{"compound": "La2Ag2Al3", "space_group": "C2/m", "method": "DFT (r2SCAN)", "reflectance (λ = 450 nm) [%]": 57, "reflectance (λ = 550 nm) [%]": 58, "reflectance (λ = 633 nm) [%]": 57, "reflectance (λ = 650 nm) [%]": 57}